Calculated properties

compound & space group & functional & energy relative to the Pmmm order [meV/atom] \\
\hline
orthorhombic GaHgZnV & No. 38 & PET-OMat-S (machine-learned potential) & 5.787 \\